Computed values

According to PBEsol, CuV2O6 (space group P-1) (temperature: 300) has a four-phonon scattering fraction for heat-carrying phonons at room temperature (BTE, PBEsol) of 26.8 % and a MFP above which phonons contribute half of κ_L at room temperature from the Boltzmann transport equation with PBEsol of 2.7 nm.